Computed values

## CaIr₂Si₂ (calcium iridium silicide) (#139)
r2SCAN, with independent particles results
film extinction coefficient at 365 nm: 1.76
film RI at 365 nm: 2.68